PET-MAD-S 1.6+D3(BJ) (machine-learned potential) gives YScSi2O7 [C2] a volume of the conventional unit cell of 265.3 Å³, a number of formula units Z of 2 and a volume per atom of 12.06 Å³.
DFT-HSE06 gives Ti4NiAl5 [P4/mmm] a volume of the conventional unit cell (10 atoms) of 151.5 Å³.
r2SCAN+rVV10 predicts that Ba2SiAs2 [P21/c] has a volume of the conventional unit cell of 612.8 Å³ and a number of formula units Z of 4.
DFT-PBE predicts that hP12-WB2 has a volume of the conventional unit cell (Z = 4) of 111.0 Å³.
r2SCAN+rVV10 gives Sb2AsSe [Cm] a volume of the conventional unit cell (8 atoms) of 208.4 Å³.
r2SCAN+D3(BJ)-ATM gives YTi2N3 [P-3m1] a volume of the conventional unit cell of 65.09 Å³, a number of atoms in the cell of 6 and a volume per atom of 10.85 Å³.
r2SCAN+U gives K2V4O9 [P-1] a volume of the conventional unit cell (Z = 2) of 485.1 Å³.
r2SCAN+rVV10 predicts that CsLiCeSe3 [P21/m] has a volume of the conventional unit cell of 380.8 Å³, a number of formula units Z of 2 and a volume per atom of 31.73 Å³.